Computed values

When rhombohedral Al2PdMgSc4 [R-3m, #166] is calculated with r2SCAN meta-GGA, the g(E_F) is 0.44 per eV per atom.

When hexagonal InPtCe [P-62m, #189] is calculated with r2SCAN meta-GGA, the g(E_F) is 1.35 per eV per atom.

When monoclinic Ag2IrBa5 [C2/c, #15] is calculated with r2SCAN meta-GGA, the g(E_F) is 0.56 per eV per atom.

When tetragonal In12MgCa3 [P4/mmm, #123] is calculated with r2SCAN meta-GGA, the g(E_F) is 0.39 per eV per atom.

When trigonal PtTeS [P3m1, #156] is calculated with r2SCAN+rVV10, the g(E_F) is 0.22 per eV per atom.

When monoclinic Ga4La3Ge4 [P2/m, #10] is calculated with r2SCAN meta-GGA, the g(E_F) is 0.14 per eV per atom.

We ran r2SCAN meta-GGA on Y2Pd4Pt2B [I4/mmm] and found that its g(E_F) is 0.49 per eV per atom.

When Mn3Ni [P63/mmc] is calculated with r2SCAN meta-GGA, the g(E_F) is 0.43 per eV per atom.

We ran r2SCAN meta-GGA on cubic Ni2LiSi [Fm-3m, #225] and found that its g(E_F) is 0.54 per eV per atom.

When ErCo5P3 [Pnma] is calculated with r2SCAN meta-GGA, the g(E_F) is 0.38 per eV per atom.

When rhombohedral PtNi2CoSc4 [R-3m, #166] is calculated with r2SCAN meta-GGA, the g(E_F) is 0.46 per eV per atom.

When orthorhombic RhNi14Ge [Amm2, #38] is calculated with r2SCAN meta-GGA, the g(E_F) is 1.09 per eV per atom.

We ran r2SCAN meta-GGA on monoclinic Pd5Hf [C2/m, #12] and found that its g(E_F) is 0.35 per eV per atom.

When orthorhombic SnAu2La2 [Immm, #71] is calculated with r2SCAN meta-GGA, the g(E_F) is 0.78 per eV per atom.

We ran r2SCAN meta-GGA on cubic RhRuHf2 [Fm-3m, #225] and found that its g(E_F) is 0.74 per eV per atom.

When La2Rh2Ag [Immm] is calculated with r2SCAN meta-GGA, the g(E_F) is 0.63 per eV per atom.